Simulation summary

Q: What does r²SCAN give for Cu2HgSnSeS3 (Cm)?
A: The phonon MFP at 50% of cumulative κL at 300 K from the Boltzmann transport equation with r2SCAN is 60.2 nm and the proportion of heat-carrying phonon scattering due to four-phonon interactions in an r2SCAN BTE calculation at 300 K is 28.4 %.

Task: estimate the r²SCAN result for CuIn3Sb2Te2 (P-4m2).
Answer: phonon MFP at 50% of cumulative κL at 300 K from the Boltzmann transport equation with r2SCAN 102.1 nm and proportion of heat-carrying phonon scattering due to four-phonon interactions in an r2SCAN BTE calculation at 300 K 17.5 %